Calculated properties

Calculations on hexagonal LaMg6Zn4 in P-6m2, No. 187 with r2SCAN yield an optical reflectivity R at 450 nm of 66 %, an optical reflectivity R at 550 nm of 66 %, an optical reflectivity R at 633 nm of 69 % and an optical reflectivity R at 650 nm of 70 %.

Calculations on ScRh4PdGa2 in P4/mmm with r2SCAN yield an optical reflectivity R at 450 nm of 54 %, an optical reflectivity R at 550 nm of 53 %, an optical reflectivity R at 633 nm of 55 % and an optical reflectivity R at 650 nm of 56 %.

Calculations on monoclinic Mg2ZnAl in Cm, No. 8 with r2SCAN yield an optical reflectivity R at 450 nm of 87 %, an optical reflectivity R at 550 nm of 87 %, an optical reflectivity R at 633 nm of 86 % and an optical reflectivity R at 650 nm of 87 %.

With r2SCAN, we obtain for hexagonal La6RuGa2 in P-62m, No. 189 an optical reflectivity R at 450 nm of 62 %, an optical reflectivity R at 550 nm of 60 %, an optical reflectivity R at 633 nm of 57 % and an optical reflectivity R at 650 nm of 56 %.

With r2SCAN, we obtain for tetragonal Ac2H5 in I4_1/amd, No. 141 an optical reflectivity R at 450 nm of 15 %, an optical reflectivity R at 550 nm of 24 %, an optical reflectivity R at 633 nm of 27 % and an optical reflectivity R at 650 nm of 27 %.

With r2SCAN+rVV10, we obtain for trigonal NbVCSe2 in P3m1, No. 156 an optical reflectivity R at 450 nm of 44 %, an optical reflectivity R at 550 nm of 42 %, an optical reflectivity R at 633 nm of 46 % and an optical reflectivity R at 650 nm of 46 %.

With r2SCAN, we obtain for La8MgAg2 in C2/m an optical reflectivity R at 450 nm of 62 %, an optical reflectivity R at 550 nm of 69 %, an optical reflectivity R at 633 nm of 70 % and an optical reflectivity R at 650 nm of 69 %.

Calculations on cubic YMgAgGa in F-43m, No. 216 with r2SCAN yield an optical reflectivity R at 450 nm of 56 %, an optical reflectivity R at 550 nm of 51 %, an optical reflectivity R at 633 nm of 51 % and an optical reflectivity R at 650 nm of 52 %.

Calculations on orthorhombic CaIrCu in Imma, No. 74 with r2SCAN yield an optical reflectivity R at 450 nm of 56 %, an optical reflectivity R at 550 nm of 55 %, an optical reflectivity R at 633 nm of 60 % and an optical reflectivity R at 650 nm of 60 %.

With r2SCAN, we obtain for HfZrO in P21/c an optical reflectivity R at 450 nm of 42 %, an optical reflectivity R at 550 nm of 44 %, an optical reflectivity R at 633 nm of 48 % and an optical reflectivity R at 650 nm of 48 %.

With r2SCAN, we obtain for orthorhombic YRhZn in Pnma, No. 62 an optical reflectivity R at 450 nm of 55 %, an optical reflectivity R at 550 nm of 56 %, an optical reflectivity R at 633 nm of 57 % and an optical reflectivity R at 650 nm of 57 %.

Calculations on tetragonal La2NiPdC in P4/mmm, No. 123 with r2SCAN yield an optical reflectivity R at 450 nm of 45 %, an optical reflectivity R at 550 nm of 54 %, an optical reflectivity R at 633 nm of 52 % and an optical reflectivity R at 650 nm of 51 %.

With r2SCAN, we obtain for hexagonal TbAgPb in P6_3mc, No. 186 an optical reflectivity R at 450 nm of 49 %, an optical reflectivity R at 550 nm of 55 %, an optical reflectivity R at 633 nm of 58 % and an optical reflectivity R at 650 nm of 58 %.

Calculations on SrLa2SbN in P4/mmm with r2SCAN+rVV10 yield an optical reflectivity R at 450 nm of 30 %, an optical reflectivity R at 550 nm of 12 %, an optical reflectivity R at 633 nm of 24 % and an optical reflectivity R at 650 nm of 29 %.

With r2SCAN, we obtain for monoclinic LaC2 (lanthanum dicarbide) in C2/c, No. 15 an optical reflectivity R at 450 nm of 6 %, an optical reflectivity R at 550 nm of 60 %, an optical reflectivity R at 633 nm of 75 % and an optical reflectivity R at 650 nm of 76 %.

With r2SCAN, we obtain for Ti2AuSn in I4/mmm an optical reflectivity R at 450 nm of 49 %, an optical reflectivity R at 550 nm of 52 %, an optical reflectivity R at 633 nm of 53 % and an optical reflectivity R at 650 nm of 53 %.